Crystal; Space group; Functional; Result
CaZrN2; R-3m; r²SCAN; volume of the conventional unit cell (hexagonal axes, Z = 3) 159.4 Å³
BaCrF7; P2_1/c; r2SCAN+U; volume of the conventional unit cell (36 atoms) 510.8 Å³
TiCoBi; F-43m; DFT-LDA; volume of the conventional unit cell (Z = 4) 204.2 Å³
HfZrN2; P-6m2; GGA-PBE; "volume of the conventional unit cell 47.64 Å³; number of formula units Z 1"